Formula; Symmetry; Theory; Result
CoZr3C; Cmcm; r²SCAN; "field gradient Vzz (Co) -5.89 ×10²¹ V/m²; field gradient's asymmetry (Co) 0.89; quadrupole coupling size (Co) 59.8 MHz; highest NQR line (Co) 11.7 MHz; field gradient Vzz (C) 0.41 ×10²¹ V/m²; field gradient's asymmetry (C) 0.29"
Mn2Cs3H9; P6_3/mmc; r²SCAN; "field gradient Vzz (Mn) -0.52 ×10²¹ V/m²; field gradient's asymmetry (Mn) 0.02; quadrupole coupling size (Mn) 4.13 MHz; highest NQR line (Mn) 1.24 MHz"